Computed values

compound & symmetry & system & functional & mean isomer shift δ with respect to a source in SmPd$_3$ [mm/s] \\
\hline
tetragonal Gd$_2$O$_2$IBr & P4mm, No. 99 & Gd-155 Mossbauer data & r²SCAN+rVV10 & 0.53 \\